First-principles data

intermetallic Fe<sub>2</sub>Pt (space group P-3m1, no. 164)
functional: r2SCAN meta-GGA
remark: another spin order may be lower
total magnetic moment: 6.62 μB/formula unit

Ag<sub>2</sub>InGaS<sub>4</sub> (silver indium gallium sulfide) (space group I-4, no. 82)
functional: HSE06 hybrid DFT
total magnetic moment: 0.00 μB/formula unit

La<sub>4</sub>Mn<sub>3</sub>RuSi<sub>4</sub> (lanthanum manganese ruthenium silicide) (space group P-4m2, no. 115)
functional: r2SCAN meta-GGA
total magnetic moment: 1.93 μB/formula unit

intermetallic Co<sub>2</sub>NiAg (space group Pmm2, no. 25)
functional: GGA-PBEsol
remark: another spin order may be lower
total magnetic moment: 3.90 μB/formula unit

CuMgHgInTe<sub>4</sub> (space group I-4, no. 82)
functional: HSE06 hybrid DFT
total magnetic moment: 0.00 μB/formula unit

Mg<sub>2</sub>HgCdS<sub>4</sub> (magnesium mercury cadmium sulfide) (space group Pmm2, no. 25)
functional: r2SCAN meta-GGA
total magnetic moment: 0.00 μB/formula unit

SbCl<sub>3</sub> (space group P6<sub>3</sub>/mmc, no. 194)
functional: HSE06+D3
total magnetic moment: 0.00 μB/formula unit

BaCO3 (space group P-62m)
functional: r2SCAN meta-GGA
total magnetic moment: 0.00 μB/formula unit

intermetallic PdTl<sub>2</sub>Pb (space group Cmce, no. 64)
functional: r2SCAN meta-GGA
total magnetic moment: 0.00 μB/formula unit

CoMnCr4Se8 (space group F-43m)
functional: HSE06 hybrid DFT
remark: not the ground state
total magnetic moment: 20.00 μB/formula unit

Cr<sub>2</sub>GeTe<sub>3</sub> (space group P-3, no. 147)
functional: r2SCAN+rVV10
remark: the magnetic order is undecided
total magnetic moment: 6.50 μB/formula unit

CoCu (space group P4/mmm)
functional: TPSS
total magnetic moment: 1.74 μB/formula unit

Li<sub>3</sub>SbO<sub>4</sub> (space group P-1, no. 2)
functional: r2SCAN meta-GGA
total magnetic moment: 0.00 μB/formula unit

CaMnCO<sub>4</sub> (space group Ccc2, no. 37)
functional: r2SCAN meta-GGA
total magnetic moment: 0.00 μB/formula unit

MgHgS2 (space group R-3m)
functional: r2SCAN meta-GGA
total magnetic moment: 0.00 μB/formula unit

Sr<sub>7</sub>Sn<sub>23</sub>Sb<sub>2</sub>O<sub>32</sub> (space group P1, no. 1)
functional: r2SCAN meta-GGA
total magnetic moment: 0.00 μB/formula unit

V<sub>2</sub>AlC (vanadium aluminum carbide) (space group R-3m, no. 166)
functional: r2SCAN meta-GGA
total magnetic moment: 0.00 μB/formula unit

CsLiPt<sub>8</sub>Cd<sub>2</sub>In<sub>13</sub> (space group P4/nmm, no. 129)
functional: r2SCAN+rVV10
total magnetic moment: 0.00 μB/formula unit

K<sub>3</sub>TaS<sub>4</sub> (potassium tantalum sulfide) (space group I-43m, no. 217)
functional: GGA-PBE
total magnetic moment: 0.00 μB/formula unit

CdCo<sub>3</sub>Mn<sub>4</sub>O<sub>12</sub> (cadmium cobalt manganese oxide) (space group Im-3, no. 204)
functional: PBE+U
remark: another spin order may be lower
total magnetic moment: 21.0 μB/formula unit

intermetallic Co<sub>2</sub>NiGa (space group P4/mmm, no. 123)
functional: PBEsol+SOC
remark: other calculations of this phase find no net moment
total magnetic moment: 2.99 μB/formula unit

(NO)(SO<sub>2</sub>)(BF<sub>4</sub>) (space group P-1, no. 2)
functional: rev-vdW-DF2
total magnetic moment: 0.00 μB/formula unit

SiAsSe (space group C2/m, no. 12)
functional: r2SCAN+rVV10
total magnetic moment: 0.00 μB/formula unit

Cu(OH)Cl (space group P2<sub>1</sub>/c, no. 14)
functional: r2SCAN+rVV10
total magnetic moment: 0.00 μB/formula unit